{"compound": "La4GeAs2", "space_group": "I-42d", "method": "r2SCAN+rVV10", "imaginary part of the dielectric constant due to interband transitions at 3 eV": 13, "imaginary part of the dielectric constant due to interband transitions at 5 eV": 8.4}
{"compound": "monoclinic Ni₃RhTe₈", "space_group": "C2/m", "method": "r2SCAN+rVV10", "imaginary part of the dielectric constant due to interband transitions at 0.5 eV": 68, "imaginary part of the dielectric constant due to interband transitions at 0.75 eV": 47, "imaginary part of the dielectric constant due to interband transitions at 1 eV": 37, "imaginary part of the dielectric constant due to interband transitions at 1.25 eV": 34, "imaginary part of the dielectric constant due to interband transitions at 1.5 eV": 30, "imaginary part of the dielectric constant due to interband transitions at 2 eV": 22}
{"compound": "tetragonal GaLaNi₂Sn", "space_group": "P4/nmm", "method": "r²SCAN", "imaginary part of the dielectric constant due to interband transitions at 0.5 eV": 67, "imaginary part of the dielectric constant due to interband transitions at 0.75 eV": 31, "imaginary part of the dielectric constant due to interband transitions at 1 eV": 22, "imaginary part of the dielectric constant due to interband transitions at 1.25 eV": 17, "imaginary part of the dielectric constant due to interband transitions at 1.5 eV": 18, "imaginary part of the dielectric constant due to interband transitions at 2 eV": 12}
{"compound": "tetragonal Ag₈Se", "space_group": "I4/mmm", "method": "r²SCAN", "imaginary part of the dielectric constant due to interband transitions at 3 eV": 6.8, "imaginary part of the dielectric constant due to interband transitions at 5 eV": 4.3}
{"compound": "Sc2PtAlS", "space_group": "P4/nmm", "method": "r²SCAN", "imaginary part of the dielectric constant due to interband transitions at 0.5 eV": 42, "imaginary part of the dielectric constant due to interband transitions at 0.75 eV": 27, "imaginary part of the dielectric constant due to interband transitions at 1 eV": 29, "imaginary part of the dielectric constant due to interband transitions at 1.25 eV": 20, "imaginary part of the dielectric constant due to interband transitions at 1.5 eV": 18, "imaginary part of the dielectric constant due to interband transitions at 2 eV": 9.6}
{"compound": "cubic Si₆Tc₇U₄", "space_group": "Im3̄m", "method": "r²SCAN", "imaginary part of the dielectric constant due to interband transitions at 0.5 eV": 26, "imaginary part of the dielectric constant due to interband transitions at 0.75 eV": 33, "imaginary part of the dielectric constant due to interband transitions at 1 eV": 46, "imaginary part of the dielectric constant due to interband transitions at 1.25 eV": 50, "imaginary part of the dielectric constant due to interband transitions at 1.5 eV": 39, "imaginary part of the dielectric constant due to interband transitions at 2 eV": 34}
{"compound": "tetragonal Al₉CaCu₂", "space_group": "I4₁/amd", "method": "r²SCAN", "imaginary part of the dielectric constant due to interband transitions at 0.5 eV": 204, "imaginary part of the dielectric constant due to interband transitions at 0.75 eV": 126, "imaginary part of the dielectric constant due to interband transitions at 1 eV": 79, "imaginary part of the dielectric constant due to interband transitions at 1.25 eV": 66, "imaginary part of the dielectric constant due to interband transitions at 1.5 eV": 48, "imaginary part of the dielectric constant due to interband transitions at 2 eV": 26}
{"compound": "orthorhombic AsCuPtS₂", "space_group": "Cmc2₁", "method": "r²SCAN", "imaginary part of the dielectric constant due to interband transitions at 3 eV": 10, "imaginary part of the dielectric constant due to interband transitions at 5 eV": 7.5}
{"compound": "Sc6IrGa5", "space_group": "Cmmm", "method": "r²SCAN", "imaginary part of the dielectric constant due to interband transitions at 0.5 eV": 40, "imaginary part of the dielectric constant due to interband transitions at 0.75 eV": 42, "imaginary part of the dielectric constant due to interband transitions at 1 eV": 36, "imaginary part of the dielectric constant due to interband transitions at 1.25 eV": 41, "imaginary part of the dielectric constant due to interband transitions at 1.5 eV": 38, "imaginary part of the dielectric constant due to interband transitions at 2 eV": 22}
{"compound": "tetragonal BaPd₄Si₂", "space_group": "P4₂/mnm", "method": "r²SCAN", "imaginary part of the dielectric constant due to interband transitions at 0.5 eV": 53, "imaginary part of the dielectric constant due to interband transitions at 0.75 eV": 47, "imaginary part of the dielectric constant due to interband transitions at 1 eV": 25, "imaginary part of the dielectric constant due to interband transitions at 1.25 eV": 31, "imaginary part of the dielectric constant due to interband transitions at 1.5 eV": 24, "imaginary part of the dielectric constant due to interband transitions at 2 eV": 14}
{"compound": "La2InSn8", "space_group": "P4/mmm", "method": "r²SCAN", "imaginary part of the dielectric constant due to interband transitions at 0.5 eV": 116, "imaginary part of the dielectric constant due to interband transitions at 0.75 eV": 93, "imaginary part of the dielectric constant due to interband transitions at 1 eV": 64, "imaginary part of the dielectric constant due to interband transitions at 1.25 eV": 43, "imaginary part of the dielectric constant due to interband transitions at 1.5 eV": 32, "imaginary part of the dielectric constant due to interband transitions at 2 eV": 24}
{"compound": "trigonal Ag₇Ga₂", "space_group": "P3̄1m", "method": "r²SCAN", "imaginary part of the dielectric constant due to interband transitions at 0.5 eV": 78, "imaginary part of the dielectric constant due to interband transitions at 0.75 eV": 46, "imaginary part of the dielectric constant due to interband transitions at 1 eV": 32, "imaginary part of the dielectric constant due to interband transitions at 1.25 eV": 28, "imaginary part of the dielectric constant due to interband transitions at 1.5 eV": 26, "imaginary part of the dielectric constant due to interband transitions at 2 eV": 11}
{"compound": "cubic AgInNiPd", "space_group": "F4̄3m", "method": "r²SCAN", "imaginary part of the dielectric constant due to interband transitions at 3 eV": 7.6, "imaginary part of the dielectric constant due to interband transitions at 5 eV": 4.8}
{"compound": "tetragonal Ca₂InPt₄Sn₃", "space_group": "P4̄m2", "method": "r²SCAN", "imaginary part of the dielectric constant due to interband transitions at 3 eV": 6.6, "imaginary part of the dielectric constant due to interband transitions at 5 eV": 6.5}
{"compound": "tetragonal NiRuTi₂", "space_group": "P4/mmm", "method": "r²SCAN", "imaginary part of the dielectric constant due to interband transitions at 0.5 eV": 65, "imaginary part of the dielectric constant due to interband transitions at 0.75 eV": 50, "imaginary part of the dielectric constant due to interband transitions at 1 eV": 29, "imaginary part of the dielectric constant due to interband transitions at 1.25 eV": 23, "imaginary part of the dielectric constant due to interband transitions at 1.5 eV": 22, "imaginary part of the dielectric constant due to interband transitions at 2 eV": 23}
{"compound": "Mn2Ru", "space_group": "Fd-3m", "method": "r²SCAN", "imaginary part of the dielectric constant due to interband transitions at 3 eV": 23, "imaginary part of the dielectric constant due to interband transitions at 5 eV": 11}
{"compound": "Ca2MgPd4As3", "space_group": "P-4m2", "method": "r²SCAN", "imaginary part of the dielectric constant due to interband transitions at 3 eV": 8.3, "imaginary part of the dielectric constant due to interband transitions at 5 eV": 5.4}
{"compound": "monoclinic BiIn₅", "space_group": "C2/m", "method": "r²SCAN", "imaginary part of the dielectric constant due to interband transitions at 0.5 eV": 130, "imaginary part of the dielectric constant due to interband transitions at 0.75 eV": 67, "imaginary part of the dielectric constant due to interband transitions at 1 eV": 51, "imaginary part of the dielectric constant due to interband transitions at 1.25 eV": 41, "imaginary part of the dielectric constant due to interband transitions at 1.5 eV": 34, "imaginary part of the dielectric constant due to interband transitions at 2 eV": 25}
{"compound": "LaPd2Bi", "space_group": "Pmmn", "method": "r²SCAN", "imaginary part of the dielectric constant due to interband transitions at 3 eV": 11, "imaginary part of the dielectric constant due to interband transitions at 5 eV": 10}
{"compound": "CoAl6", "space_group": "Cmcm", "method": "r²SCAN", "imaginary part of the dielectric constant due to interband transitions at 0.5 eV": 105, "imaginary part of the dielectric constant due to interband transitions at 0.75 eV": 85, "imaginary part of the dielectric constant due to interband transitions at 1 eV": 62, "imaginary part of the dielectric constant due to interband transitions at 1.25 eV": 55, "imaginary part of the dielectric constant due to interband transitions at 1.5 eV": 49, "imaginary part of the dielectric constant due to interband transitions at 2 eV": 37}
{"compound": "rhombohedral EuNpO₄", "space_group": "R3̄m", "method": "r2SCAN+U", "imaginary part of the dielectric constant due to interband transitions at 0.5 eV": 0.15, "imaginary part of the dielectric constant due to interband transitions at 0.75 eV": 0.47, "imaginary part of the dielectric constant due to interband transitions at 1 eV": 0.94, "imaginary part of the dielectric constant due to interband transitions at 1.25 eV": 0.86, "imaginary part of the dielectric constant due to interband transitions at 1.5 eV": 0.44, "imaginary part of the dielectric constant due to interband transitions at 2 eV": 2.4}
{"compound": "cubic B₁₂Y", "space_group": "Fm3̄m", "method": "r²SCAN", "imaginary part of the dielectric constant due to interband transitions at 3 eV": 9.3, "imaginary part of the dielectric constant due to interband transitions at 5 eV": 7.5}
{"compound": "monoclinic AuGeSe₃", "space_group": "C2/m", "method": "r2SCAN+rVV10", "imaginary part of the dielectric constant due to interband transitions at 0.5 eV": 0.39, "imaginary part of the dielectric constant due to interband transitions at 0.75 eV": 0.00, "imaginary part of the dielectric constant due to interband transitions at 1 eV": 0.21, "imaginary part of the dielectric constant due to interband transitions at 1.25 eV": 3.0, "imaginary part of the dielectric constant due to interband transitions at 1.5 eV": 7.8, "imaginary part of the dielectric constant due to interband transitions at 2 eV": 11}
{"compound": "BaCaGa2Si2", "space_group": "P63/mmc", "method": "r²SCAN", "imaginary part of the dielectric constant due to interband transitions at 3 eV": 14, "imaginary part of the dielectric constant due to interband transitions at 5 eV": 7.1}